Computed values

r²SCAN gives Ca6Zn2N (Fm-3m) an incompressibility of 32 GPa.